DFT results

melt-quenched amorphous Al-P-O (cation ratio Al:P = 71:29) / r²SCAN+rVV10 (remark: a learned potential made the glass) / vibrational entropy at 300 K 1.62 k_B per atom / zero-point energy 98.2 meV/atom
amorphous iron-tungsten-boron-phosphorus (72 at.% Fe, 5 at.% W, 11 at.% B and 12 at.% P) / DFT (r2SCAN) (remark: a learned potential made the glass) / vibrational entropy at 300 K 3.20 k_B per atom / zero-point energy 44.9 meV/atom
amorphous Mo46Ni27W27 / DFT (r2SCAN) (remark: a learned potential made the glass) / vibrational entropy at 300 K 4.07 k_B per atom / zero-point energy 31.1 meV/atom
amorphous cobalt-chromium-boron (75 at.% Co, 5 at.% Cr and 20 at.% B) / DFT (r2SCAN) (remark: a learned potential made the glass) / vibrational entropy at 300 K 3.01 k_B per atom / zero-point energy 49.2 meV/atom
melt-quenched amorphous Hf-Ga-O (cation ratio Hf:Ga = 70:30) / r²SCAN+rVV10 (remark: a learned potential made the glass) / vibrational entropy at 300 K 2.43 k_B per atom / zero-point energy 68.3 meV/atom
melt-quenched amorphous Si-Ga-Zn-W-O (cation ratio Si:Ga:Zn:W = 30:26:25:19) / r²SCAN+rVV10 (remark: a learned potential made the glass) / vibrational entropy at 300 K 2.31 k_B per atom / zero-point energy 80.8 meV/atom
melt-quenched amorphous antimony-selenium (35 at.% Sb and 65 at.% Se) / r²SCAN+rVV10 / vibrational entropy at 300 K 5.41 k_B per atom / zero-point energy 21.9 meV/atom
amorphous Cu56B22P22 / DFT (r2SCAN) (remark: a learned potential made the glass) / vibrational entropy at 300 K 3.43 k_B per atom / zero-point energy 49.6 meV/atom
amorphous Si74H20N6 at 2.265 g/cm³ / r²SCAN+rVV10 (remark: a learned potential made the glass) / vibrational entropy at 300 K 2.02 k_B per atom / zero-point energy 94.5 meV/atom
amorphous Fe66Co20Y14 / DFT (r2SCAN) (remark: a learned potential made the glass) / vibrational entropy at 300 K 3.80 k_B per atom / zero-point energy 34.0 meV/atom
melt-quenched amorphous Ca20.1O56.1Al18.7Si2.7Mg2.4 / r²SCAN+rVV10 (remark: a learned potential made the glass) / vibrational entropy at 300 K 2.10 k_B per atom / zero-point energy 77.2 meV/atom
melt-quenched amorphous Si-B-P-O (cation ratio Si:B:P = 51:39:10) / r²SCAN+rVV10 (remark: a learned potential made the glass) / vibrational entropy at 300 K 1.68 k_B per atom / zero-point energy 114 meV/atom
melt-quenched amorphous Si31.3Ca10.4O28.5N29.7 / r²SCAN+rVV10 (remark: a learned potential made the glass) / vibrational entropy at 300 K 1.65 k_B per atom / zero-point energy 98.4 meV/atom
melt-quenched amorphous germanium-tellurium-selenium-sulfur (34 at.% Ge, 26 at.% Te, 30 at.% Se and 10 at.% S) / r²SCAN+rVV10 (remark: a learned potential made the glass) / vibrational entropy at 300 K 4.94 k_B per atom / zero-point energy 27.1 meV/atom
melt-quenched amorphous Hf-Al-Ta-Zr-O (cation ratio Hf:Al:Ta:Zr = 71:16:8:5) / r²SCAN+rVV10 (remark: a learned potential made the glass) / vibrational entropy at 300 K 2.31 k_B per atom / zero-point energy 71.3 meV/atom
melt-quenched amorphous Si/W-doped In2O3 (10 cation % Si and 7 cation % W) / r²SCAN+rVV10 (remark: a learned potential made the glass) / vibrational entropy at 300 K 2.59 k_B per atom / zero-point energy 66.4 meV/atom
melt-quenched amorphous Si36.7Zr4.1O14.2N45 / r²SCAN+rVV10 (remark: a learned potential made the glass) / vibrational entropy at 300 K 1.36 k_B per atom / zero-point energy 106 meV/atom
amorphous Fe68B16Nb16 / DFT (r2SCAN) (remark: a learned potential made the glass) / vibrational entropy at 300 K 3.24 k_B per atom / zero-point energy 45.0 meV/atom
melt-quenched amorphous IGTO (Sn:Ga:In = 56:23:21) / r²SCAN+rVV10 (remark: a learned potential made the glass) / vibrational entropy at 300 K 2.41 k_B per atom / zero-point energy 67.9 meV/atom
melt-quenched amorphous Hf32.5Lu4.9O43.2N19.4 / r²SCAN+rVV10 (remark: a learned potential made the glass) / vibrational entropy at 300 K 2.56 k_B per atom / zero-point energy 66.1 meV/atom
amorphous C53H19Si19O9 at 2.348 g/cm³ / r²SCAN+rVV10 (remark: a learned potential made the glass) / vibrational entropy at 300 K 0.983 k_B per atom / zero-point energy 162 meV/atom
amorphous Ca50Si50 oxide / r²SCAN+rVV10 (remark: a learned potential made the glass) / vibrational entropy at 300 K 2.09 k_B per atom / zero-point energy 84.6 meV/atom
melt-quenched amorphous germanium-selenium (12 at.% Ge and 88 at.% Se) / r²SCAN+rVV10 (remark: a learned potential made the glass) / vibrational entropy at 300 K 5.18 k_B per atom / zero-point energy 25.9 meV/atom
amorphous Si72Ca28 oxide / r²SCAN+rVV10 (remark: a learned potential made the glass) / vibrational entropy at 300 K 1.91 k_B per atom / zero-point energy 94.2 meV/atom